Calculated properties

r2SCAN predicts that BaRuSbO6 (space group P312, No. 149) (absolute temperature 300 K) has a frequency below which heat is carried in 100 nm grains (50%) of 80 cm-1 and a frequency below which heat is carried in 100 nm grains (90%) of 271 cm-1.
r2SCAN+rVV10 gives ZrSeS (space group P21/m) a rms displacement at 298 K (Zr, a) of 0.084 Å, a rms displacement at 298 K (Zr, b) of 0.080 Å, a rms displacement at 298 K (Zr, c) of 0.124 Å, a rms displacement at 298 K (Se, a) of 0.093 Å, a rms displacement at 298 K (Se, b) of 0.086 Å and a rms displacement at 298 K (Se, c) of 0.093 Å.
r2SCAN with HSE06 band edges predicts that Sb on Si's site in Ru2HfSi (space group Fm-3m) has a transition level above valence band (+1/0) of 0.84 eV and a transition level below conduction band (+1/0) of 0.00 eV.
r2SCAN+rVV10 predicts that C8H20Cl3NPd (space group Immm) has an electron mass (along a) of 7.2 m_e and an electron mass (along b) of 49 m_e.
r2SCAN+rVV10 gives the potassium thallium strontium bromide KTl2SrBr5 (space group Cmc21, No. 36) an electrons per atom (filled shells, K 3p) of 6.0, a band centre from the valence band top (filled shells, K 3p) of -12.37 eV, an electrons per atom (filled shells, Tl 6s) of 2.0, a band centre from the valence band top (filled shells, Tl 6s) of -3.55 eV, an electrons per atom (filled shells, Tl 6p) of 0.8 and an electrons per atom (filled shells, Br 4p) of 5.6.
r2SCAN+rVV10 gives Ir(100) (Fm-3m)/LaScO3(100) (Pnma) (remark: this method failed a lab check: work of separation) a work of separation of 2.13 J/m².
r2SCAN+rVV10 gives monolayer α-In2Se3 (octahedral In down) on Os(10-10) (remark: the sheet didn't stay whole) a unrelaxed work of separation of 3.896 J/m², a spacing of 1.926 Å, a work function of the contact of 5.197 eV and a change of vacuum level on adding the sheet of -0.850 eV.
HSE06 gives the AlP(110) (F-43m)/ZnGeP2(110) (I-42d) heterointerface (remark: not checked against measurements) a valence offset (film less substrate) of -0.62 eV and a conduction offset (film less substrate) of -0.23 eV.
r2SCAN predicts that Mg2NiRh2PdZn2 (space group P-4m2, No. 115) has a plasma frequency of 5.31 eV, a rms Fermi velocity of 6.22 ×10⁵ m/s, a resistivity times mean free path of 12.9 ×10⁻¹⁶ Ω m², a lowest plasma frequency of 5.05 eV, a highest plasma frequency of 5.43 eV and a resistivity times mean free path along best axis of 12.3 ×10⁻¹⁶ Ω m².
HSE06 gives the (10-11) surface of NaInO2 (space group R-3m) (ending in half a plane of Na over O, from the bulk band edges) a surface ionization energy of 5.88 eV.
PET-OMat-S (machine-learned potential) predicts that YCo2NiB (space group P4/mmm) (on the lattice of YRh2NiB) has a lowest optical phonon at the zone centre (negative if imaginary) of 58.59 cm⁻¹.
r2SCAN+rVV10 and r2SCAN gives CaPO3F·2H2O (space group P-1, No. 2) an electron Frohlich coupling of 2.68, an electron polaron binding of 191 meV, an electron polaron mass of 0.91 m_e, a hole Frohlich coupling of 10.2 and a mean longitudinal polar phonon of 69 meV.
r2SCAN+rVV10 with HSE06 band edges predicts that Mg on Al's site in GaAl2Sb3 (space group Cc) (site 4a at 0.0 0.42 1.0, in the growth that favours it most) has a formation energy with Fermi level at valence band top (charge 0) of 0.94 eV and a formation energy with Fermi level at valence band top (charge -1) of 0.97 eV.
MACE-MPA-0 (machine-learned potential) predicts that the yttrium manganese antimonide Y5Mn3Sb8 (space group R-3m, No. 166) has a lowest optical phonon at the zone centre (negative if imaginary) of 26.76 cm⁻¹.
r2SCAN gives EuSi6ON8 (space group Imm2, No. 44) an electron mass (along b) of 0.43 m_e, an electron mass (along a) of 0.44 m_e and an electron mass (along c) of 0.54 m_e.
r2SCAN gives the Zr-Mn-Al compound Zr2Mn3Al (space group P63/mmc, No. 194) a net magnetic moment of 0.00 μB per atom.
HSE06 predicts that Cl(O) in zircon-type ScAsO4 has a transition level above valence band (+1/-1) of 3.54 eV and a transition level below conduction band (+1/-1) of 2.46 eV.
r2SCAN gives Cu4Ge (space group I4/m) a resistivity rise at 300 K of 0.36 % per K, a resistivity at 77 K of 1.1 μΩ cm, a resistivity of 8nm wire along best of three axes at 300 K of 18 μΩ cm, a current weighted mean free path at 300 K of 15 nm, a Drude lifetime at 300 K of 14 fs and an electronic thermal conductivity by Wiedemann Franz at 300 K of 110 W/(m K).
r2SCANh gives the silver tungsten selenide Ag2WSe4 (space group I-42m, No. 121) a formation energy of -0.30 eV per atom.
HSE06+BSE predicts that NaCdPO4 (space group I-4) (-1.5% biaxial strain in the (100) plane) has a binding energy of the lowest direct exciton of 1.204 eV, an energy of the lowest bright exciton of 4.542 eV and a refractive index at 589 nm with excitons of 1.673.
r2SCAN gives the V-Rh-Al compound VRh6Al (space group P4/mmm, No. 123) a states at the Fermi level per eV per atom of its element (V 3d) of 0.71, a states at the Fermi level per eV per atom of its element (Rh 4d) of 0.65 and a states at the Fermi level per eV per atom of its element (Al 3p) of 0.077.
mBEEF gives the Ba-Y-Ag compound BaY2Ag3 (space group P4/mmm, No. 123) a formation energy of -0.38 eV per atom.
r2SCAN predicts that Ru4GaAl3 (space group Pmmm) has a resistivity times mean free path along worst axis of 7.82 ×10⁻¹⁶ Ω m².
r2SCAN gives the lanthanum zinc silicide La2Zn5Si (space group Cmcm, No. 63) a permittivity at 633 nm (ε1) of -0.14 and a permittivity at 633 nm (ε2) of 23.
HSE06 gives TiC(111)/4H-SiC(000-1) interface with interstitial hydrogen (3.05×10¹⁴ atoms/cm²) (remark: the cell has a built-in field; a lone dopant may differ; an idealized interface; the same calculation in r2SCAN failed its lab check on Si and Ge) an electron barrier of 0.51 eV and a hole barrier of 2.63 eV.
r2SCAN+rVV10 gives Fm-3m RbF(100) on R3m BaTiO3(11-20), fit 2 a work of separation of 0.399 J/m², a shortest distance across of 2.63 Å and an interface dipole of -1.84 eV.
r2SCAN+rVV10 predicts that the rubidium lanthanum yttrium sulfide Rb4La3YS8 (space group R-3m, No. 166) has a mean on site force constant (Rb) of 36 N/m, a mean on site force constant (La) of 131 N/m, a mean on site force constant (Y) of 116 N/m and a mean on site force constant (S) of 81 N/m.
r2SCAN+rVV10 gives InSiS3 (space group R-3, No. 148) a bulk modulus of 37 GPa.
r2SCAN gives Fe4Rh5Pt (space group P4/mmm) a net magnetic moment of 1.92 μB per atom.
r2SCAN with HSE06 band edges gives Nd on Sn's site in Sn2O(SO4) (space group P-421c) (site 8e at 0.01 0.16 0.13, in the growth that favours it most) a formation energy with Fermi level in mid gap of 1.86 eV.
PBEsol gives the La-Y-Bi compound LaYBi2 (space group C2/m, No. 12) a volume of 32.7 Å³ per atom.
r2SCAN gives KScMnCl6 (space group P312) a net magnetic moment of 0.56 μB per atom.